{"formula": "Ir1 Ni1 Sc2", "sg": "P4/mmm", "xc": "r²SCAN", "shear modulus [GPa]": 62.3, "Young's modulus [GPa]": 163, "Poisson ratio": 0.31, "density [g/cm³]": 8.77, "hydrostatic bulk modulus [GPa]": 144, "universal anisotropy index": 0.07}
{"formula": "As2 Ca1 O6", "sg": "P-31m", "case": "Cl_{O}, in the growth that favours it most", "xc": "r2SCAN with HSE06 band edges", "formation energy with Fermi level at valence band top (charge 0) [eV]": 3.78, "formation energy with Fermi level at valence band top (charge -1) [eV]": 8.42}